DFT results

With DFT (r2SCAN), we obtain for GeNb3O6 in P63/mcm an electron occupation of the 4s subshell per germanium atom of 1.8, a centroid of the occupied Ge 4s PDOS (EF = 0) of -6.42 eV, an electron occupation of the 4p subshell per germanium atom of 1.0, a centroid of the occupied Ge 4p PDOS (EF = 0) of -5.28 eV, an electron occupation of the 4d subshell per niobium atom of 3.2 and a centroid of the occupied Nb 4d PDOS (EF = 0) of -3.32 eV.

Calculations on Ba4Sr3Ca4 in C2/m with DFT (r2SCAN) yield an electron occupation of the 5p subshell per barium atom of 6.0 and a centroid of the occupied Ba 5p PDOS (EF = 0) of -14.54 eV.

With DFT (r2SCAN), we obtain for K3YAs2O8 in P-3m1, trigonal an electron occupation of the 3p subshell per potassium atom of 6.0, an occupied K 3p band centre relative to the VBM of -11.44 eV, an electron occupation of the 4d subshell per yttrium atom of 1.3, an occupied Y 4d band centre relative to the VBM of -3.08 eV, an electron occupation of the 4s subshell per arsenic atom of 0.5 and an occupied As 4s band centre relative to the VBM of -7.86 eV.

Calculations on PO2F in P212121, orthorhombic with r2SCAN+rVV10 yield an electron occupation of the 3p subshell per phosphorus atom of 1.1, an occupied P 3p band centre relative to the VBM of -5.88 eV, an electron occupation of the 2p subshell per oxygen atom of 5.0, an occupied O 2p band centre relative to the VBM of -2.75 eV, an electron occupation of the 2p subshell per fluorine atom of 5.5 and an occupied F 2p band centre relative to the VBM of -5.02 eV.

With r2SCAN+rVV10, we obtain for BiLaSe3 in P21/m, monoclinic an electron occupation of the 5d subshell per lanthanum atom of 1.8, an electron occupation of the 4f subshell per lanthanum atom of 0.2, an occupied La 4f band centre relative to the VBM of -1.42 eV, an electron occupation of the 6s subshell per bismuth atom of 2.0, an occupied Bi 6s band centre relative to the VBM of -10.38 eV and an electron occupation of the 6p subshell per bismuth atom of 2.3.

Calculations on Zn2YbSrO2S2 in P3m1, trigonal with DFT (r2SCAN) yield an electron occupation of the 5d subshell per ytterbium atom of 1.0, a centroid of the occupied Yb 5d PDOS (EF = 0) of -5.96 eV, a centroid of the occupied Yb 4f PDOS (EF = 0) of -0.12 eV, an electron occupation of the 3d subshell per zinc atom of 9.9 and a centroid of the occupied Zn 3d PDOS (EF = 0) of -9.09 eV.

Calculations on Sn2Au2Ni in I41/amd, tetragonal with DFT (r2SCAN) yield an electron occupation of the 5p subshell per tin atom of 2.7 and a centroid of the occupied Sn 5p PDOS (EF = 0) of -3.76 eV.

With DFT (r2SCAN), we obtain for SnCuDy in P63mc, hexagonal an electron occupation of the 5d subshell per dysprosium atom of 2.3, a centroid of the occupied Dy 5d PDOS (EF = 0) of -2.68 eV, an electron occupation of the 3d subshell per copper atom of 9.7, a centroid of the occupied Cu 3d PDOS (EF = 0) of -3.45 eV, an electron occupation of the 5s subshell per tin atom of 1.3 and a centroid of the occupied Sn 5s PDOS (EF = 0) of -8.03 eV.

Calculations on In9Au4Ca11 in Cmmm, orthorhombic with DFT (r2SCAN) yield an electron occupation of the 5d subshell per gold atom of 9.8, a centroid of the occupied Au 5d PDOS (EF = 0) of -4.81 eV, an electron occupation of the 5s subshell per indium atom of 1.5, a centroid of the occupied In 5s PDOS (EF = 0) of -5.26 eV, an electron occupation of the 5p subshell per indium atom of 2.8 and a centroid of the occupied In 5p PDOS (EF = 0) of -1.70 eV.

With DFT (r2SCAN), we obtain for InGdF6 in Fm-3m, cubic an electron occupation of the 5d subshell per gadolinium atom of 0.9, an occupied Gd 5d band centre relative to the VBM of -2.04 eV, an electron occupation of the 4f subshell per gadolinium atom of 7.1, an occupied Gd 4f band centre relative to the VBM of -0.68 eV, an electron occupation of the 5s subshell per indium atom of 0.4 and an occupied In 5s band centre relative to the VBM of -4.39 eV.

With DFT (r2SCAN), we obtain for PdRh2Te4 in C2/m an electron occupation of the 5p subshell per tellurium atom of 4.1 and a centroid of the occupied Te 5p PDOS (EF = 0) of -3.77 eV.

With DFT (r2SCAN), we obtain for LaRhIr2Ga4 in R-3m an electron occupation of the 5d subshell per iridium atom of 8.1, a centroid of the occupied Ir 5d PDOS (EF = 0) of -2.80 eV, an electron occupation of the 4s subshell per gallium atom of 1.0, a centroid of the occupied Ga 4s PDOS (EF = 0) of -7.17 eV, an electron occupation of the 4p subshell per gallium atom of 2.1 and a centroid of the occupied Ga 4p PDOS (EF = 0) of -3.84 eV.

Calculations on Ni9Fe2Mn in P4/mmm, tetragonal with DFT (r2SCAN) yield an electron occupation of the 3d subshell per manganese atom of 5.7, a centroid of the occupied Mn 3d PDOS (EF = 0) of -2.69 eV, an electron occupation of the 3d subshell per iron atom of 6.6, a centroid of the occupied Fe 3d PDOS (EF = 0) of -3.76 eV, an electron occupation of the 3d subshell per nickel atom of 8.8 and a centroid of the occupied Ni 3d PDOS (EF = 0) of -2.41 eV.

Calculations on La4FeBi2 in I4/mmm with r2SCAN+rVV10 yield an electron occupation of the 5d subshell per lanthanum atom of 2.2, a centroid of the occupied La 5d PDOS (EF = 0) of -2.03 eV, an electron occupation of the 4f subshell per lanthanum atom of 0.2, a centroid of the occupied La 4f PDOS (EF = 0) of -1.38 eV, an electron occupation of the 3d subshell per iron atom of 7.0 and a centroid of the occupied Fe 3d PDOS (EF = 0) of -1.75 eV.

With DFT (r2SCAN), we obtain for Y5SeS4 in C2/m an electron occupation of the 4d subshell per yttrium atom of 2.2, an electron occupation of the 4p subshell per selenium atom of 4.6, a centroid of the occupied Se 4p PDOS (EF = 0) of -5.11 eV, an electron occupation of the 3p subshell per sulfur atom of 4.6 and a centroid of the occupied S 3p PDOS (EF = 0) of -5.62 eV.

With r2SCAN+rVV10, we obtain for BiY4PTe2 in P2/m, monoclinic an electron occupation of the 4d subshell per yttrium atom of 2.1, an electron occupation of the 6s subshell per bismuth atom of 1.5, a centroid of the occupied Bi 6s PDOS (EF = 0) of -11.48 eV, an electron occupation of the 6p subshell per bismuth atom of 3.8, a centroid of the occupied Bi 6p PDOS (EF = 0) of -2.85 eV and an electron occupation of the 3p subshell per phosphorus atom of 4.0.

With DFT (r2SCAN), we obtain for Sr2CoCuSn4 in Amm2 an electron occupation of the 3d subshell per cobalt atom of 7.9, a centroid of the occupied Co 3d PDOS (EF = 0) of -1.90 eV, an electron occupation of the 3d subshell per copper atom of 9.8, a centroid of the occupied Cu 3d PDOS (EF = 0) of -3.27 eV, an electron occupation of the 5s subshell per tin atom of 1.5 and a centroid of the occupied Sn 5s PDOS (EF = 0) of -7.43 eV.

Calculations on SnRhNiTi in F-43m, cubic with DFT (r2SCAN) yield an electron occupation of the 5s subshell per tin atom of 1.3, a centroid of the occupied Sn 5s PDOS (EF = 0) of -9.00 eV, an electron occupation of the 5p subshell per tin atom of 3.1 and a centroid of the occupied Sn 5p PDOS (EF = 0) of -4.22 eV.

Calculations on NiGeP in Pmn21 with DFT (r2SCAN) yield an electron occupation of the 3d subshell per nickel atom of 8.8, a centroid of the occupied Ni 3d PDOS (EF = 0) of -2.97 eV, an electron occupation of the 4s subshell per germanium atom of 1.5, a centroid of the occupied Ge 4s PDOS (EF = 0) of -8.51 eV, an electron occupation of the 4p subshell per germanium atom of 2.7 and a centroid of the occupied Ge 4p PDOS (EF = 0) of -3.89 eV.

Calculations on GaZn2Pt2Ti in Pmc21, orthorhombic with DFT (r2SCAN) yield an electron occupation of the 3d subshell per titanium atom of 2.9, a centroid of the occupied Ti 3d PDOS (EF = 0) of -2.24 eV, an electron occupation of the 5d subshell per platinum atom of 9.1, a centroid of the occupied Pt 5d PDOS (EF = 0) of -4.03 eV, an electron occupation of the 3d subshell per zinc atom of 10 and a centroid of the occupied Zn 3d PDOS (EF = 0) of -7.52 eV.

Calculations on MgZn4Te5 in P3m1 with r2SCAN+rVV10 yield an electron occupation of the 3d subshell per zinc atom of 10, an occupied Zn 3d band centre relative to the VBM of -6.87 eV, an electron occupation of the 5s subshell per tellurium atom of 1.9, an occupied Te 5s band centre relative to the VBM of -11.03 eV, an electron occupation of the 5p subshell per tellurium atom of 5.1 and an occupied Te 5p band centre relative to the VBM of -2.32 eV.

With DFT (r2SCAN), we obtain for InGa2Sn2 in P4/mbm an electron occupation of the 4p subshell per gallium atom of 1.7, a centroid of the occupied Ga 4p PDOS (EF = 0) of -4.10 eV, an electron occupation of the 5s subshell per tin atom of 1.4, a centroid of the occupied Sn 5s PDOS (EF = 0) of -6.74 eV, an electron occupation of the 5p subshell per tin atom of 2.4 and a centroid of the occupied Sn 5p PDOS (EF = 0) of -3.48 eV.

Calculations on Al3PdSc3Ge2 in P-62m, hexagonal with DFT (r2SCAN) yield an electron occupation of the 4s subshell per germanium atom of 1.3, a centroid of the occupied Ge 4s PDOS (EF = 0) of -9.55 eV, an electron occupation of the 4p subshell per germanium atom of 3.2 and a centroid of the occupied Ge 4p PDOS (EF = 0) of -3.53 eV.

With DFT (r2SCAN), we obtain for HfGa2MgO6 in R3, rhombohedral an electron occupation of the 4s subshell per gallium atom of 0.5, an occupied Ga 4s band centre relative to the VBM of -5.35 eV, an electron occupation of the 4p subshell per gallium atom of 0.8, an occupied Ga 4p band centre relative to the VBM of -3.29 eV, an electron occupation of the 5d subshell per hafnium atom of 1.6 and an occupied Hf 5d band centre relative to the VBM of -2.96 eV.